Computed values

* IrS2 (space group Pnma): DFT-r2SCAN static dielectric constant 16.2
* orthorhombic Y6Ir5Cu (space group Immm): DFT-r2SCAN bulk modulus 127 GPa
* monoclinic C9H11AlN2 (space group C2/m): r2SCAN + SOC r2SCAN gap with the coupling 3.09 eV
* trigonal K3Ag2NpCl9 (space group P-3m1): r2SCAN+U formation energy -1.74 eV/atom
* tetragonal AGS: DFT-r2SCAN highest phonon frequency 389 cm-1, highest longitudinal phonon frequency at gamma 389 cm-1, mean phonon frequency 194 cm-1, Debye temperature of the mean phonon frequency 373 K, widest phonon gap 46 cm-1, zero point energy 36.1 meV/atom [experiment: Debye temperature 255 K (single crystal)]
* monoclinic Yb4O4Se3 (space group C2/m): DFT-r2SCAN plasma frequency 3.45 eV, rms Fermi velocity 2.42 ×10⁵ m/s, resistivity times mean free path 24.7 ×10⁻¹⁶ Ω m², lowest plasma frequency 0.68 eV, highest plasma frequency 5.71 eV, resistivity times mean free path along best axis 11.3 ×10⁻¹⁶ Ω m²
* orthorhombic ScPd4 (space group Imma): DFT-r2SCAN volume 15.8 Å³/atom
* Cs3YbBr6 (space group P42/m): r2SCAN+rVV10 volume 37.2 Å³/atom
* NaIn2Br3 (space group Immm): LAK formation energy -1.32 eV/atom
* monoclinic MgZrSe3 (space group P21/m), 600 K: r2SCAN+rVV10 lattice thermal conductivity (a) 0.86 W/(m K), lattice thermal conductivity (b) 1.7 W/(m K), lattice thermal conductivity (c) 1.2 W/(m K)
* monoclinic Sn5TeSe4 (space group C2/m): r2SCAN + SOC (remark: The undoped crystal's own electrons and holes change the coefficient by 10 μV/K or more up to 10¹⁸ per cm³ at 300 K, up to 10¹⁹ at 600 K and up to 10²⁰ at 900 K, and the second set's often at heavier doping and lower temperature too. Those values, of which some even have their sign reversed, hang on the gap, and on giving electrons and holes the same relaxation time. r2SCAN usually makes a gap too narrow. HSE06 gives these bands a gap of 0.14 eV) undoped conductivity over relaxation time (300 K) 0.34 ×10¹⁸ per Ω m s, undoped conductivity over relaxation time (600 K) 3.7 ×10¹⁸ per Ω m s, undoped conductivity over relaxation time (900 K) 10 ×10¹⁸ per Ω m s
* Cu14InGa (space group P4/mmm): DFT-r2SCAN permittivity at 633 nm (ε1) -13, permittivity at 633 nm (ε2) 5.1